First-principles data

crystal; method; remark; result
cubic RbCl(110)/tetragonal CuGaS2(101) junction, lattice match 2; r2SCAN+rVV10; -; "work of separation 0.479 J m-2; shortest interatomic distance across the interface 2.32 Å; interfacial dipole -2.08 eV"
orthorhombic Ag2SO4(001)/cubic CdF2(111) junction; r2SCAN+rVV10; -; "work of separation 0.612 J m-2; shortest interatomic distance across the interface 2.21 Å; interfacial dipole 0.415 eV"
Rh(001) on Pt-terminated PtCoO2(0001); r2SCAN+rVV10; -; "work of separation 5.58 J m-2; interfacial work of adhesion (bounded above by 2γ of the metal) 5.58 J m-2; contact angle θ 35 deg; interlayer distance at the interface 2.18 Å"
hexagonal CdSe(11-20)/orthorhombic Ba2ZnBi2(010) junction; r2SCAN+rVV10; -; "work of separation 0.78 J m-2; shortest interatomic distance across the interface 3.00 Å; interfacial dipole 2.28 eV"
Cmce Ga(111) on P-1 In4Sn3O12(100); r2SCAN+rVV10; this method failed a lab check: work of separation; work of separation 1.51 J m-2
monoclinic AlGa3N4(010) [wurtzite (11-20)]/orthorhombic RuSb2(010) junction; r2SCAN+rVV10; -; "work of separation 0.956 J m-2; shortest interatomic distance across the interface 2.10 Å; interfacial dipole -0.245 eV"
bcc Cs(100)/cubic HfB12(111) junction, lattice match 3; r2SCAN+rVV10; -; "work of separation 1.11 J m-2; shortest interatomic distance across the interface 2.96 Å; contact potential Vc -3.33 eV"
B2 TbMg(100)/hexagonal Ru7B3(10-10) junction; r2SCAN+rVV10; -; "work of separation 4.28 J m-2; shortest interatomic distance across the interface 2.49 Å; contact potential Vc -1.91 eV"